## trigonal WMo2Te2Se4 (space group P3m1, No. 156), p-type transport
r²SCAN + spin-orbit coupling results
remark: The undoped crystal's own electrons and holes change the coefficient by 10 μV/K or more up to 10¹⁹ per cm³ at 600 K and up to 10²⁰ at 900 K, and the second set's often at heavier doping and lower temperature too. Those values, of which some even have their sign reversed, hang on the gap, and on giving electrons and holes the same relaxation time. r2SCAN usually makes a gap too narrow. HSE06 gives these bands a gap of 0.69 eV
Seebeck coefficient at 300 K and a carrier concentration of 1e+18 cm⁻³: 600 μV K⁻¹
Seebeck coefficient at 300 K and a carrier concentration of 1e+19 cm⁻³: 403 μV K⁻¹
Seebeck coefficient at 300 K and a carrier concentration of 1e+20 cm⁻³: 210 μV K⁻¹
Seebeck coefficient at 300 K and a carrier concentration of 1e+21 cm⁻³: 40 μV K⁻¹

## amorphous Sn44In29Zn17W10 oxide
r²SCAN+rVV10 results
remark: a learned potential made the glass
harmonic heat capacity at 100 K: 0.165 J/g·K
harmonic heat capacity at 150 K: 0.239 J/g·K
harmonic heat capacity at 200 K: 0.296 J/g·K
harmonic heat capacity at 250 K: 0.339 J/g·K
harmonic heat capacity at 300 K: 0.370 J/g·K
harmonic heat capacity at 400 K: 0.410 J/g·K

## cubic Mg3Ge6Sb8 (space group P4332, No. 212)
r²SCAN+rVV10 results
first-neighbor distance r(Ge–Ge): 2.44 angstrom
shortest Ge–Sb distance: 2.62 angstrom
shortest Mg–Sb distance: 2.80 angstrom

## trigonal SnPt2Se6 (space group P-3m1, No. 164)
rVV10 results
frequency of the lowest Γ-point optical mode (negative values denote imaginary frequencies): 24.10 1/cm